First-principles data

| Crystal | Symmetry | Functional | Refractive index at 589 nm (across c) | Refractive index at 589 nm (along c) |
|---|---|---|---|---|
| Ce4Y2O11 | P-4m2 | r2SCAN shifted to the HSE06 gap | 2.36 | 2.32 |